r²SCAN predicts that MgCu2-type Pt2Ba has a reflectance (450 nm) of 42 %, a reflectance (550 nm) of 63 %, a reflectance (633 nm) of 57 % and a reflectance (650 nm) of 56 %. r²SCAN gives Ba2SrPd2 [Immm] a reflectance (450 nm) of 44 %, a reflectance (550 nm) of 40 %, a reflectance (633 nm) of 43 % and a reflectance (650 nm) of 44 %. r²SCAN gives Rh6PrGe4 [#187] a reflectance (450 nm) of 52 %, a reflectance (550 nm) of 51 %, a reflectance (633 nm) of 55 % and a reflectance (650 nm) of 56 %. r²SCAN predicts that ZrPdP [Pnma] has a reflectance (450 nm) of 46 %, a reflectance (550 nm) of 48 %, a reflectance (633 nm) of 50 % and a reflectance (650 nm) of 49 %. r²SCAN predicts that Ga3Sr2 [#43] has a reflectance (450 nm) of 54 %, a reflectance (550 nm) of 61 %, a reflectance (633 nm) of 60 % and a reflectance (650 nm) of 60 %. r²SCAN predicts that InAuSr [#62] has a reflectance (450 nm) of 58 %, a reflectance (550 nm) of 56 %, a reflectance (633 nm) of 52 % and a reflectance (650 nm) of 52 %. r²SCAN predicts that GaAgMg [#51] has a reflectance (450 nm) of 79 %, a reflectance (550 nm) of 78 %, a reflectance (633 nm) of 76 % and a reflectance (650 nm) of 76 %. r²SCAN gives Y4CO3 [P2/c] a reflectance (450 nm) of 13 %, a reflectance (550 nm) of 35 %, a reflectance (633 nm) of 78 % and a reflectance (650 nm) of 80 %. r²SCAN predicts that CaAuInGa [C2/m] has a reflectance (450 nm) of 61 %, a reflectance (550 nm) of 56 %, a reflectance (633 nm) of 57 % and a reflectance (650 nm) of 57 %. r²SCAN predicts that RhCoMnGe [#216] has a reflectance (450 nm) of 51 %, a reflectance (550 nm) of 47 %, a reflectance (633 nm) of 41 % and a reflectance (650 nm) of 41 %. r²SCAN gives MgAu11 [Cmmm] a reflectance (450 nm) of 41 %, a reflectance (550 nm) of 67 %, a reflectance (633 nm) of 88 % and a reflectance (650 nm) of 89 %. r²SCAN gives AuRu3Y4 [#123] a reflectance (450 nm) of 42 %, a reflectance (550 nm) of 48 %, a reflectance (633 nm) of 48 % and a reflectance (650 nm) of 49 %. r²SCAN predicts that Ga4PtRu3 [#47] has a reflectance (450 nm) of 45 %, a reflectance (550 nm) of 46 %, a reflectance (633 nm) of 42 % and a reflectance (650 nm) of 41 %. r²SCAN predicts that AlAu2 [#62] has a reflectance (450 nm) of 65 %, a reflectance (550 nm) of 66 %, a reflectance (633 nm) of 67 % and a reflectance (650 nm) of 67 %. r²SCAN predicts that shandite-type Pb2Ni3Se2 [#166] has a reflectance (450 nm) of 50 %, a reflectance (550 nm) of 50 %, a reflectance (633 nm) of 48 % and a reflectance (650 nm) of 48 %. r²SCAN gives AlAu4Sc2La [#166] a reflectance (450 nm) of 44 %, a reflectance (550 nm) of 55 %, a reflectance (633 nm) of 64 % and a reflectance (650 nm) of 65 %. r²SCAN predicts that Al3ZnRh4 [#139] has a reflectance (450 nm) of 48 %, a reflectance (550 nm) of 49 %, a reflectance (633 nm) of 51 % and a reflectance (650 nm) of 52 %. r²SCAN gives Pd2LaSb2 [#139] a reflectance (450 nm) of 49 %, a reflectance (550 nm) of 53 %, a reflectance (633 nm) of 53 % and a reflectance (650 nm) of 53 %. r²SCAN predicts that AlZr2Hf3 [#65] has a reflectance (450 nm) of 54 %, a reflectance (550 nm) of 56 %, a reflectance (633 nm) of 58 % and a reflectance (650 nm) of 60 %. r²SCAN gives NiZrC [#189] a reflectance (450 nm) of 43 %, a reflectance (550 nm) of 45 %, a reflectance (633 nm) of 47 % and a reflectance (650 nm) of 45 %. r²SCAN predicts that Ca2Mg3Au2Ga [Cm] has a reflectance (450 nm) of 61 %, a reflectance (550 nm) of 61 %, a reflectance (633 nm) of 59 % and a reflectance (650 nm) of 60 %. r²SCAN predicts that MnNbTi3 [#12] has a reflectance (450 nm) of 58 %, a reflectance (550 nm) of 58 %, a reflectance (633 nm) of 58 % and a reflectance (650 nm) of 58 %. r²SCAN gives platinum monosilicide (PtSi) [#140] a reflectance (450 nm) of 42 %, a reflectance (550 nm) of 34 %, a reflectance (633 nm) of 27 % and a reflectance (650 nm) of 26 %. r2SCAN+rVV10 gives La3CBi [#221] a reflectance (450 nm) of 35 %, a reflectance (550 nm) of 26 %, a reflectance (633 nm) of 28 % and a reflectance (650 nm) of 30 %.